According to r2SCAN+U, the potassium vanadium oxide KV3O7 (Pmmn, no. 59) has a cell volume (Z = 2) of 327.4 Å³ and a volume per atom of 14.88 Å³.

According to DFT-LDA, C6H2F4 (P21/c) has a cell volume (24 atoms) of 234.8 Å³.